DFT results

According to r²SCAN+U+rVV10, Rb2CaNiCl6 (R-3m) has an electric field gradient Vzz at Ca of -0.81 ×10²¹ V/m², an EFG asymmetry (Ca) of 0.01, a magnitude of the Ca quadrupole coupling constant of 0.802 MHz and a highest Ca NQR frequency of 0.172 MHz. According to r2SCAN meta-GGA, Ba2CuZnSn2 (P-6m2) has an electric field gradient Vzz at Ba of -4.49 ×10²¹ V/m², an EFG asymmetry (Ba) of 0.00, a magnitude of the Ba quadrupole coupling constant of 25.6 MHz, a highest Ba NQR frequency of 12.8 MHz, an electric field gradient Vzz at Cu of 3.65 ×10²¹ V/m² and an EFG asymmetry (Cu) of 0.00. According to r2SCAN meta-GGA, SrMg2ZnIn (I4mm) has an electric field gradient Vzz at Sr of 2.79 ×10²¹ V/m², an EFG asymmetry (Sr) of 0.00, a magnitude of the Sr quadrupole coupling constant of 20.6 MHz, a highest Sr NQR frequency of 3.43 MHz, an electric field gradient Vzz at Mg of -0.38 ×10²¹ V/m² and an EFG asymmetry (Mg) of 0.06. At the r²SCAN+rVV10 level, triclinic RbTcHCl6 (P1) shows an electric field gradient Vzz at Rb of 2.10 ×10²¹ V/m², an EFG asymmetry (Rb) of 0.61, a magnitude of the Rb quadrupole coupling constant of 6.77 MHz, a highest Rb NQR frequency of 3.59 MHz, an electric field gradient Vzz at Tc of 10.9 ×10²¹ V/m² and an EFG asymmetry (Tc) of 0.05. At the r2SCAN meta-GGA level, HfTi2 (Cmcm) shows an electric field gradient Vzz at Hf of 11.4 ×10²¹ V/m², an EFG asymmetry (Hf) of 0.30, a magnitude of the Hf quadrupole coupling constant of 932 MHz and a highest Hf NQR frequency of 198 MHz. According to r2SCAN meta-GGA, orthorhombic In5Sb (Cmmm) has an electric field gradient Vzz at Sb of 16.6 ×10²¹ V/m², an EFG asymmetry (Sb) of 0.54, a magnitude of the Sb quadrupole coupling constant of 218 MHz and a highest Sb NQR frequency of 62.1 MHz. At the r2SCAN meta-GGA level, rhombohedral Li3Rh3GeO8 (R-3m) shows an electric field gradient Vzz at Li of 0.078 ×10²¹ V/m², an EFG asymmetry (Li) of 0.66, a magnitude of the Li quadrupole coupling constant of 0.076 MHz, a highest Li NQR frequency of 0.041 MHz, an electric field gradient Vzz at Rh of 2.64 ×10²¹ V/m² and an EFG asymmetry (Rh) of 0.82. At the r2SCAN meta-GGA level, monoclinic TiTaNb3 (C2/m) shows an electric field gradient Vzz at Ti of -0.32 ×10²¹ V/m², an EFG asymmetry (Ti) of 0.71, a magnitude of the Ti quadrupole coupling constant of 1.88 MHz, a highest Ti NQR frequency of 0.382 MHz, an electric field gradient Vzz at Ta of 1.06 ×10²¹ V/m² and an EFG asymmetry (Ta) of 0.38. At the r²SCAN+rVV10 level, monoclinic C12H14CdI2N2 (C2/c) shows an electric field gradient Vzz at N of -5.42 ×10²¹ V/m², an EFG asymmetry (N) of 0.38, a magnitude of the N quadrupole coupling constant of 2.68 MHz, a highest N NQR frequency of 2.27 MHz, an electric field gradient Vzz at Cd of -7.56 ×10²¹ V/m² and an EFG asymmetry (Cd) of 0.05. According to r2SCAN meta-GGA, CeAuSiH (P-3m1) has an electric field gradient Vzz at Si of 2.89 ×10²¹ V/m², an EFG asymmetry (Si) of 0.04, an electric field gradient Vzz at H of 0.36 ×10²¹ V/m², an EFG asymmetry (H) of 0.01, a magnitude of the H quadrupole coupling constant of 0.025 MHz and a highest H NQR frequency of 0.019 MHz. At the r²SCAN+rVV10 level, rhombohedral LaYTe2 (R-3m) shows an electric field gradient Vzz at Te of 0.08 ×10²¹ V/m² and an EFG asymmetry (Te) of 0.00. According to r2SCAN meta-GGA, cubic TiCo4In (F-43m) has an electric field gradient Vzz at Ti of 0.00 ×10²¹ V/m², an electric field gradient Vzz at Co of -4.86 ×10²¹ V/m², an EFG asymmetry (Co) of 0.00, a magnitude of the Co quadrupole coupling constant of 49.4 MHz, a highest Co NQR frequency of 10.6 MHz and an electric field gradient Vzz at In of 0.00 ×10²¹ V/m². According to r2SCAN meta-GGA, Sc2TiB6 (P6/mmm) has an electric field gradient Vzz at Sc of 1.00 ×10²¹ V/m², an EFG asymmetry (Sc) of 0.00, a magnitude of the Sc quadrupole coupling constant of 5.32 MHz, a highest Sc NQR frequency of 1.14 MHz, an electric field gradient Vzz at Ti of 2.76 ×10²¹ V/m² and an EFG asymmetry (Ti) of 0.00. At the r2SCAN meta-GGA level, monoclinic Ti5Rh6Ge (P2/m) shows an electric field gradient Vzz at Ge of 3.27 ×10²¹ V/m², an EFG asymmetry (Ge) of 0.56, a magnitude of the Ge quadrupole coupling constant of 15.5 MHz and a highest Ge NQR frequency of 2.52 MHz. At the r²SCAN+rVV10 level, monoclinic FrBaSbS4 (P21/m) shows an electric field gradient Vzz at Sb of 2.85 ×10²¹ V/m², an EFG asymmetry (Sb) of 0.85, a magnitude of the Sb quadrupole coupling constant of 37.5 MHz and a highest Sb NQR frequency of 10.2 MHz. According to r2SCAN meta-GGA, monoclinic V6NiIr5 (P2/m) has an electric field gradient Vzz at Ni of 1.31 ×10²¹ V/m², an EFG asymmetry (Ni) of 0.52, a magnitude of the Ni quadrupole coupling constant of 5.14 MHz and a highest Ni NQR frequency of 2.69 MHz.